Calculated properties

compound, space group, case, method, remark, DFT-RPBE N2 dissociation barrier starting from the gas-phase molecule [eV], RPBE activation energy for N2* dissociation [eV], RPBE transition-state energy for N2 dissociation [eV], RPBE dissociative adsorption energy of N2 (adjacent fragments) [eV]
YbNi4Si, Cmmm, (110)-oriented surface, RPBE, "on the YbNi side of (110), nearest to Ni", 1.00, 1.90, 1, 0.60